First-principles data

| formula | space group | case | method | result |
|---|---|---|---|---|
| InAl2Sb3 | Cc | electrons | HSE06 + spin-orbit coupling | Seebeck coefficient (1e+18 cm⁻³ doping, 900 K) -665 μV K⁻¹; Seebeck coefficient (1e+19 cm⁻³ doping, 900 K) -468 μV K⁻¹; Seebeck coefficient (1e+20 cm⁻³ doping, 900 K) -277 μV K⁻¹; Seebeck coefficient (1e+21 cm⁻³ doping, 900 K) -120 μV K⁻¹ |
| Fe₂Nb₄O₁₃ | C2/m | - | r2SCAN+U+rVV10 | formation energy from the elements -2.6 eV atom⁻¹ |
| CaBiTaO6 | P-31c | - | r2SCAN | energy separation ΔE to the next valence band 0.00 eV |
| Ba₂OSe | I4̄2d | - | r2SCAN+rVV10 | formation energy from the elements -2.5 eV atom⁻¹ |
| Tl₃SrMn₂Cl₉ | P3̄m1 | - | r2SCAN+U+rVV10 | absolute value of the spin moment μ_S at the Mn site (SOC included) 4.42 μ_B |
| BaSr4Ti5O15 | P4/mmm | - | r2SCAN | V_zz at the Ba nucleus 1.37 ×10²¹ V/m²; quadrupole asymmetry parameter for barium 0.00; absolute value of eQV_zz/h at the barium nucleus 7.81 MHz; highest-frequency Ba NQR line 3.91 MHz |
| K₂Al₂Si₃O₁₀ | Fdd2 | - | r2SCAN | average self-force constant of K 24 N/m; average self-force constant of Al 471 N/m; average self-force constant of Si 780 N/m; average self-force constant of O 353 N/m |
| AgSc(SO₄)₂ | C2/m | - | r2SCAN | elastic tensor component C44 21.1 GPa; elastic tensor component C55 19.3 GPa; elastic tensor component C66 28.9 GPa; elastic tensor component C15 21.4 GPa; elastic tensor component C25 21.7 GPa; elastic tensor component C35 18.4 GPa |
| CuNiCoFeO₄ | P4/nmm | - | r2SCAN+U | calculated E_gap 0.0 eV |
| YCuS₂ | C2/m | lattice fixed to that of YCuSe₂ | r2SCAN | B_0 36 GPa |
| Ti₈O₁₅ | P1̄ | - | r2SCAN | B_0 203 GPa |
| CsLaZnSe3 | Cmcm | - | r2SCAN+rVV10 | m_h* along a 0.44 m₀; hole effective mass along b 4.1 m₀; effective hole mass along the crystallographic c axis 16 m₀ |